First-principles data

PbNp2Br8 (C2/m) by r²SCAN+rVV10 => intralayer electron effective mass 9.8 m₀, DOS effective mass md* of the conduction band 5.9 m₀, conduction band effective density of states Nc at room temperature 3.6e+20 cm^-3, ΔE to next CB (same spin) 0.00 eV, absolute energy difference between the majority- and minority-spin conduction band edges 0.55 eV, hole effective mass mh* 8.0 m₀
monoclinic CuAu2InO6 (C2/c, no. 15) by r²SCAN+rVV10 => intralayer electron effective mass 1.4 m₀, DOS effective mass md* of the conduction band 4.5 m₀, conduction band effective density of states Nc at room temperature 2.4e+20 cm^-3, splitting between the lowest and second-lowest conduction bands 0.19 eV, hole effective mass mh* 3.8 m₀, effective mass of holes within the layers 3.1 m₀
triclinic CaSc2I6 (P-1, no. 2) by r²SCAN+rVV10 => intralayer electron effective mass 8.8 m₀, DOS effective mass md* of the conduction band 8.3 m₀, conduction band effective density of states Nc at room temperature 6e+20 cm^-3, ΔE to next CB (same spin) 0.00 eV, hole effective mass mh* 7.5 m₀, effective mass of holes within the layers 5.0 m₀
triclinic HfS2Br2 (P-1, no. 2) by r²SCAN+rVV10 => intralayer electron effective mass 4.7 m₀, DOS effective mass md* of the conduction band 6.1 m₀, conduction band effective density of states Nc at room temperature 3.8e+20 cm^-3, splitting between the lowest and second-lowest conduction bands 0.64 eV, hole effective mass mh* 2.1 m₀, effective mass of holes within the layers 2.4 m₀
monoclinic CuMnP2S6 (C2, no. 5) by r²SCAN+rVV10 => intralayer electron effective mass 1.1 m₀, DOS effective mass md* of the conduction band 3.6 m₀, conduction band effective density of states Nc at room temperature 1.7e+20 cm^-3, ΔE to next CB (same spin) 1.57 eV, hole effective mass mh* 2.3 m₀, effective mass of holes within the layers 1.9 m₀
monoclinic C6H16Cu2F4N2O6P2 (P2_1/c, no. 14) by r²SCAN+rVV10 => intralayer electron effective mass 15 m₀, DOS effective mass md* of the conduction band 7.7 m₀, conduction band effective density of states Nc at room temperature 5.4e+20 cm^-3, ΔE to next CB (same spin) 0.00 eV, absolute energy difference between the majority- and minority-spin conduction band edges 3.11 eV, hole effective mass mh* 34 m₀
monoclinic C2H10F10N2Np2 (C2/c, no. 15) by r²SCAN+rVV10 => intralayer electron effective mass 20 m₀, DOS effective mass md* of the conduction band 11 m₀, conduction band effective density of states Nc at room temperature 8.7e+20 cm^-3, ΔE to next CB (same spin) 0.00 eV, absolute energy difference between the majority- and minority-spin conduction band edges 0.95 eV, hole effective mass mh* 19 m₀